First-principles data

| Compound | Space group | Functional | Remark | Result |
|---|---|---|---|---|
| As2 Ba3 Cr2 O5 Sc2 | No. 139 | r2SCAN | - | magnetic moment 0.00 μB per formula unit |
| MnFe3PdNi | Pm | HSE06 | another spin order may be lower | magnetic moment 13.93 μB/formula unit |
| Co2 Sn3 Te3 | No. 148 | r2SCAN | - | total spin moment 0.00 μB per formula unit |
| Co1 O2 | No. 206 | r2SCAN+U | - | magnetic moment 0.00 μB per formula unit |
| Bi2Ge3O9 | P63/m | r2SCAN | - | total spin moment per formula unit 0.00 μB |
| Mo2 O12 Y5 | No. 12 | r2SCAN | the magnetic order is undecided | total spin moment 1.00 μB per formula unit |
| Ta5FeB4 | P-3m1 | PBE | another spin order may be lower | total magnetic moment 1.77 μB/formula unit |
| zeta-V2O5 | - | r2SCAN+U | - | total magnetic moment per formula unit 0.00 Bohr magnetons |
| YMoIBr5 | F222 | r2SCAN | the magnetic order is undecided | total spin moment 3.00 μB/formula unit |
| Cu1 Ga3 Nd1 | No. 107 | r2SCAN | other calculations of this phase find no net moment | total magnetization 3.27 μB per formula unit |
| Cu1 Ni1 O4 V1 | No. 74 | r2SCAN+rVV10 | the magnetic order is undecided | total magnetic moment per formula unit 0.00 μB |
| Pd1 S1 Se1 | No. 4 | optB86b-vdW | - | magnetic moment 0.00 μB per formula unit |